With HSEsol, we obtain for K2MgSnSe4 (#121) a cell volume of 437.0 Å³, a number of formula units Z of 2 and a volume per atom of 27.31 Å³.
Calculations on CsCu3O2 (#164) with r2SCAN+U yield a unit cell volume (Z = 1) of 125.3 Å³.
Calculations on BaRhHf7O16 (P1) with r2SCAN0 yield a volume of the conventional unit cell of 315.8 Å³ and a number of formula units Z of 1.
Calculations on Ta3W8N18 (Amm2) with DFT-r2SCAN yield a cell volume V (58 atoms) of 624.7 Å³.
With DFT-r2SCAN, we obtain for Mg3Pd2Ga9 (#71) a cell volume V of 477.1 Å³ and a number of atoms in the cell of 28.
Calculations on LaSe2 (#28) with DFT-PBEsol yield a conventional cell volume of 300.0 Å³ and a number of formula units Z of 4.
Calculations on Ca2Pt(OH)2S2 (C2/m) with DFT-r2SCAN yield a volume of the unit cell (18 atoms) of 270.0 Å³ and a volume per atom of 15.00 Å³.
Calculations on Tl2ReTc3O16 (#2) with r2SCAN+rVV10 yield a conventional cell volume (44 atoms) of 713.2 Å³.
With PET-MAD-S 1.6 (machine-learned potential), we obtain for BaSrTe2 (#160) a cell volume (hexagonal axes) of 487.5 Å³ and a number of atoms in the cell of 12.
Calculations on Y2MgAu6 (#139) with DFT-r2SCAN yield a unit cell volume of 358.6 Å³, a number of formula units Z of 2 and a volume per atom of 19.92 Å³.
With DFT-r2SCAN, we obtain for SrPbH6 (#148) a cell volume (hexagonal axes) of 285.3 Å³ and a number of formula units Z of 3.
With DFT-r2SCAN, we obtain for Pu5Si3 (I4/mcm) a unit cell volume of 746.4 Å³ and a number of formula units Z of 4.
With DFT-r2SCAN, we obtain for DyMg5CuAg3 (#160) a cell volume V (hexagonal axes) of 580.8 Å³ and a number of atoms in the cell of 30.
Calculations on Mg3Sb2 (#43) with DFT-r2SCAN yield a unit cell volume (40 atoms) of 1150 Å³.
Calculations on HfZr3 (#194) with DFT-r2SCAN yield a volume of the conventional unit cell of 185.8 Å³ and a number of formula units Z of 2.
With DFT-r2SCAN, we obtain for Al4Si2O8(OH)F3 (Pc) a conventional cell volume of 345.8 Å³ and a number of atoms in the cell of 38.
With DFT-PBE, we obtain for KFeO2 (#33) a conventional cell volume (16 atoms) of 263.2 Å³ and a volume per atom of 16.45 Å³.
With optB88-vdW, we obtain for delta′-LiAl3 a conventional cell volume (4 atoms) of 65.60 Å³ and a volume per atom of 16.40 Å³.
Calculations on Cu2AlBSe4 (#82) with DFT-PBEsol yield a cell volume V of 302.6 Å³ and a number of atoms in the cell of 16.
Calculations on HfTiO4 (C2) with MACE-MPA-0 (machine-learned potential) yield a unit-cell volume of 157.3 Å³ and a number of atoms in the cell of 12.
With optPBE-vdW, we obtain for KBeP (#194) a volume of the conventional unit cell of 126.0 Å³, a number of atoms in the cell of 6 and a volume per atom of 21.01 Å³.
Calculations on Hf5VRu4 (#123) with DFT-r2SCAN yield a volume of the unit cell (10 atoms) of 172.1 Å³.
Calculations on double perovskite La2CoMnO6 (#14) with PET-OMat-S (machine-learned potential) yield a unit cell volume of 244.0 Å³ and a number of atoms in the cell of 20.
Calculations on NbVMn2 (Pmma) with DFT-r2SCAN yield a unit-cell volume of 114.6 Å³, a number of atoms in the cell of 8 and a volume per atom of 14.33 Å³.